First-principles data

| compound | symmetry | case | method | result | lab value |
|---|---|---|---|---|---|
| Sb2(SO4)3 | R-3 | - | r2SCAN | avg. Bader vol. (Sb) 18.6 Å3; avg. Bader vol. (S) 3.6 Å3; avg. Bader vol. (O) 16.2 Å3 | - |
| K2RaCl4 | Cmcm | - | r²SCAN+rVV10 | avg. Bader vol. (K) 20.9 Å3; avg. Bader vol. (Ra) 32.2 Å3; avg. Bader vol. (Cl) 38.4 Å3 | - |
| PdPtSi | P4/nmm | superlattice with 1/1 periodicity | r2SCAN | calculated density 11.82 g/cc; average distance from each atom to its closest neighbor 2.467 Å; unit cell dimension a 3.950 Å; lattice parameter c 5.934 Å; average distance between Pt and its 10 nearest neighbours 2.695 Å; average distance between Pd and its 10 nearest neighbours 2.702 Å | - |
| graphite (C) | P63/mmc | - | HSE06 | calculated bandgap energy 0.0 eV | band gap 0.0 eV (graphite, 0 K) |